{"compound": "LiGd2AsS2", "space_group": "Immm", "method": "r²SCAN", "distance between the nearest lithium and arsenic atoms [Å]": 2.76, "distance between the nearest gadolinium and sulfur atoms [Å]": 2.77}
{"compound": "GaRhS3", "space_group": "Pnma", "method": "r²SCAN with spin–orbit coupling", "intrinsic thermopower at 900 K with a scattering rate proportional to the density of states [μV/K]": 318}
{"compound": "CsNaTiO3", "space_group": "Cmcm", "system": "V_O, 8e site at (0.29, 0, 0), most favorable growth conditions for the defect", "method": "r²SCAN with HSE06 band edges", "remark": "further charges may be stable", "formation energy with the Fermi level at midgap [eV]": -0.42}
{"compound": "Ti3RuZn2", "system": "(101) film, approximately 9 Å thick, {310} in cubic notation, with hafnium replacing the outermost titanium", "method": "HSE06", "density of states within about 0.2 eV of the Fermi energy [states/eV per atom]": 0.363, "spin polarization near the Fermi level [%]": -48.54, "max. atomic spin moment ms [μB]": 1.217}